| crystal | space group | functional | result |
|---|---|---|---|
| La2Pt3AuZn4 | P-4m2 | r2SCAN meta-GGA | 5d orbital population per Au atom (occupied states) 9.7; Au 5d-band center vs. EF (occupied states) -5.05 eV; 3d orbital population per Zn atom (occupied states) 10; Zn 3d-band center vs. EF (occupied states) -7.44 eV |
| BaSrNbO4 | I4mm | r2SCAN meta-GGA | 5p orbital population per Ba atom (occupied states) 5.8; Ba 5p-band center vs. EF (occupied states) -13.94 eV; 4d orbital population per Nb atom (occupied states) 2.9; Nb 4d-band center vs. EF (occupied states) -5.26 eV; 2p orbital population per O atom (occupied states) 5.1; O 2p-band center vs. EF (occupied states) -5.36 eV |
| GeSb₄Se₄ | P3̄m1 | r²SCAN+rVV10 | 4s orbital population per Ge atom (occupied states) 1.9; Ge 4s-band center vs. EF (occupied states) -7.60 eV; 4p orbital population per Ge atom (occupied states) 1.9; 5s orbital population per Sb atom (occupied states) 1.9; Sb 5s-band center vs. EF (occupied states) -9.09 eV; 5p orbital population per Sb atom (occupied states) 2.8 |
| Ba2Pt3AuBi4 | P-4m2 | r²SCAN+rVV10 | 5p orbital population per Ba atom (occupied states) 6.0; Ba 5p-band center vs. EF (occupied states) -13.74 eV; 5d orbital population per Pt atom (occupied states) 9.2; Pt 5d-band center vs. EF (occupied states) -3.04 eV; 5d orbital population per Au atom (occupied states) 9.7; Au 5d-band center vs. EF (occupied states) -4.69 eV |